Compound, Space group, Functional, Remark, Formation energy per atom [eV per atom]
SrCa2WO6, R3, r2SCAN meta-GGA, -, -2.98
In4PAsSb2, I-4, BEEF-vdW, -, -0.15
YTiGa, No. 129, r2SCAN meta-GGA, -, -0.50
CaLaAg₄, No. 216, r2SCAN meta-GGA, -, -0.21
ScAu₂Al, No. 225, DFT-LDA, -, -0.77
CuZnSeS, No. 160, r2SCAN meta-GGA, -, -0.51
Rb₃HgNp₃S₈, No. 12, r2SCAN+rVV10, -, -1.57
GdCrBr₆, No. 5, r2SCAN+U+rVV10, -, -1.52
ScCu₂Zn, No. 225, DFT-LDA, -, -0.28
SrAg₅Ge₂, No. 71, r2SCAN meta-GGA, -, -0.13
ordered CuInSe₀.₅S₁.₅, No. 5, r2SCAN meta-GGA, -, -0.62
LaAuS₂, No. 58, LDA+SOC, doubtful: it includes the strain energy of another functional's geometry, -1.41
Bi₃Mg₆InAl₂Te₆, No. 157, r2SCAN+rVV10, -, -0.65
NbCuSiSb, No. 63, r2SCAN+rVV10, -, -0.35
TaRh, No. 62, r2SCAN-L, doubtful: it includes the strain energy of another functional's geometry, -0.39
C10H16BrN2S4Sb, P-1, r2SCAN+rVV10, -, -0.14
CuSn4, Ccce, GGA-PBEsol, -, -0.03
MgSc₂SnN₄, No. 121, HSE06 hybrid DFT, -, -1.03
(OF2)(PF5), P-1, r2SCAN+rVV10, -, -1.89
CaPd₃O₄, No. 223, r2SCAN meta-GGA, -, -1.35
YAgSi, No. 186, DFT-LDA, -, -0.66
cubic Rb₂TeI₆, -, optB88-vdW, -, -0.81
AgCuRuO₄, No. 74, r2SCAN meta-GGA, -, -0.77
BaYO(BO₃), No. 152, r2SCAN meta-GGA, -, -3.31